Sr₂SbNbO₆ (P4/mmm) by PBE -> cell volume V (10 atoms) 146.3 Å³, volume per atom 14.63 Å³
CsCl₂ (I4/mmm) by r2SCAN -> cell volume V (12 atoms) 473.4 Å³
ScTi₃ (P6₃/mmc) by r2SCAN -> cell volume V (Z = 2) 151.0 Å³, volume per atom 18.88 Å³
Ag2Ga2Se3S (C2) by PBEsol -> cell volume V (16 atoms) 372.9 Å³
Fe₂CoGa (F-43m) by revPBE+D3 -> cell volume V (Z = 4) 180.6 Å³
Sr₂AlTaO₆ (P4/mmm) by PBEsol -> cell volume V 120.1 Å³, number of formula units Z 1, volume per atom 12.01 Å³
Cs₇SiAs₇S₁₅ (P1) by r2SCAN+rVV10 -> cell volume V 930.0 Å³, number of formula units Z 1
ScIn₂AlN₄ (Pm) by PBEsol -> cell volume V 110.3 Å³, number of formula units Z 1
NaSc(SO₄)₂ (R3) by r2SCAN+rVV10 -> cell volume V (hexagonal axes, Z = 3) 547.9 Å³
BaAg2S2 (P-3m1) by PET-MAD-S 1.6 (machine-learned potential) -> cell volume V (5 atoms) 121.0 Å³
Ti6CrOsRu4 (Immm) by r2SCAN (remark: doubtful) -> cell volume V (Z = 2) 347.0 Å³
W (Pm-3n) by MACE-MPA-0 (machine-learned potential) -> cell volume V (8 atoms) 129.3 Å³
Sc2RhGa8 (P4/mmm) by r2SCAN -> cell volume V (11 atoms) 185.0 Å³
MgHgS2 (P-4m2) by PBEsol -> cell volume V (4 atoms) 95.65 Å³
In₃GaAs₂Sb₂ (P3m1) by PET-MAD-S 1.6 (machine-learned potential) -> cell volume V 240.9 Å³, number of formula units Z 1, volume per atom 30.11 Å³
NaGe3AsP2 (Pmc21) by r2SCAN -> cell volume V (Z = 2) 326.6 Å³